Simulation summary

compound  space group  system  functional  ΔEm for 3D migration [eV]
cubic Si  Fd-3m  migration of the sodium interstitial, diamond-cubic, q=+1  HSE06  1.18